When Hf2Co3Si4 in Cmce is calculated with r2SCAN, the unscreened plasma energy of free electrons is 2.96 eV, the least unscreened plasma energy over polarisations is 2.38 eV, the lowest plasmon is 20.50 eV, the sunlight absorbed by an opaque piece is 48 %, the daylight through a 10 nm film is 30 % and the width of hyperbolic range is 0.00 eV. We ran r2SCAN+rVV10 on a triclinic C12H24MgO2(001) slab in P-1, No. 2 (top layer H, then H2C, from the bulk band edges) and found that its surface electron affinity is 0.20 eV. We ran r2SCAN on wurtz-stannite Cu2S4SiZn and found that its static dielectric constant is 8.8. When trigonal I6NpTi in P-31m, No. 162 is calculated with r2SCAN+U+rVV10, the sizes of spin moments (with spin-orbit coupling, Np) is 3.67 μB, the sizes of spin moments (with spin-orbit coupling, Ti) is 0.91 μB and the net spin moment (with spin-orbit coupling) is 2.88 μB per formula unit. When tetragonal AsBaGeSbSn in P42, No. 77 (temperature: 300) is calculated with PBEsol, the share of the heat-carrying phonons' scattering that is by four-phonon collisions at 300 K by the Boltzmann equation in PBEsol is 26.0 % and the free path beyond which half of the heat is carried at 300 K by the Boltzmann equation in PBEsol is 10.2 nm. When monoclinic B2C16Ca in Cm, No. 8 (treated as non-magnetic) is calculated with r2SCAN, the formation energy is -0.07 eV per atom. When CdZnTe2 (100) [zincblende (110)]/cubic GaN (110) is calculated with r2SCAN+rVV10 with HSE06 band edges, the valence offset (film less substrate) is 1.30 eV and the conduction offset (film less substrate) is -0.18 eV. We ran r2SCAN shifted to the HSE06 gap on Sr3Hf2TiO9 in P-3m1 and found that its refractive index at long wavelengths is 2.03, its electronic permittivity is 4.11, its refractive index at 589 nm is 2.07, its birefringence at long wavelengths is 0.001, its birefringence at 589 nm is 0.001 and its Abbe number is 32. We ran r2SCAN on LaIrSi in P63/mmc and found that its field gradient Vzz (La) is -15.2 ×10²¹ V/m², its field gradient's asymmetry (La) is 0.00, its quadrupole coupling size (La) is 75.5 MHz, its highest NQR line (La) is 16.2 MHz, its field gradient Vzz (Si) is 3.63 ×10²¹ V/m² and its field gradient's asymmetry (Si) is 0.00. When orthorhombic F4Ir in Fdd2, No. 43 (P = 2.5 GPa) is calculated with r2SCAN, the largest spin moment on one atom is 0.696 μB. We ran r2SCAN on tetragonal IrZr3 in I-42m, No. 121 and found that its shear modulus is 27.6 GPa, its Young's modulus is 77.1 GPa, its Poisson ratio is 0.40, its density is 9.30 g/cm³, its hydrostatic bulk modulus is 126 GPa and its universal anisotropy index is 1.4. When YCrSe3 in Pnma is calculated with r2SCAN, the largest spin moment within a sphere is 2.89 μB, the mean spin splitting in the top 1 eV of filled states is 0.028 eV, the mean spin splitting in the bottom 1 eV of empty states is 0.017 eV and the best other order less best altermagnet is 0.4 meV per magnetic atom. When PNO in Cc is calculated with PET-OMat-S+D3(BJ) (machine-learned potential), the volume is 12.4 Å³ per atom. When tetragonal Pt9RhY2 in P4/mmm, No. 123 is calculated with r2SCAN, the volume is 16.5 Å³ per atom. We ran BEEF-vdW on rhombohedral Al3GaNb2 in R-3m, No. 166 and found that its volume is 15.8 Å³ per atom. We ran HSE06 on triclinic BiMoO4 in P-1, No. 2 and found that its theoretical least direct gap is 1.92 eV. We ran r2SCAN+rVV10 on hexagonal MoSe2Te6W3 in P-6m2, No. 187 (absolute temperature 600 K) and found that its lattice thermal conductivity (a) is 15 W/(m K), its lattice thermal conductivity (b) is 15 W/(m K) and its lattice thermal conductivity (c) is 0.55 W/(m K). When cubic PtTi3 in Pm-3n, No. 223 (P = 1.5 GPa) is calculated with HSE06, the lowest optical phonon at the zone centre (negative if imaginary) is 120.3 cm⁻¹. We ran r2SCAN on tetragonal NaTl2 in I4/mmm, No. 139 and found that its formation energy is -0.13 eV per atom. When TlHoSe2 in R-3m is calculated with r2SCAN + SOC, the undoped conductivity over relaxation time (900 K) is 0.0024 ×10¹⁸ per Ω m s. When an Al vacancy in monoclinic Al2Ca3N4 in C2/c, No. 15 is calculated with r2SCAN with HSE06 band edges, the transition level above valence band (-2/-3) is 1.48 eV and the transition level below conduction band (-2/-3) is 2.26 eV. When In3AlF6 in Fmmm is calculated with r2SCAN, the distance to the next valence band is 0.24 eV. When cubic Bi12LaPt4 in Im-3, No. 204 is calculated with r2SCAN+rVV10, the permittivity at 633 nm (ε1) is -6.4 and the permittivity at 633 nm (ε2) is 24. When chalcopyrite AlCuS2 in I-42d, No. 122 is calculated with r2SCAN, the quadrupole coupling size (Al) is 0.868 MHz, the highest NQR line (Al) is 0.260 MHz, the field gradient Vzz (S) is -3.76 ×10²¹ V/m², the field gradient's asymmetry (S) is 0.90, the quadrupole coupling size (S) is 6.30 MHz and the highest NQR line (S) is 3.55 MHz.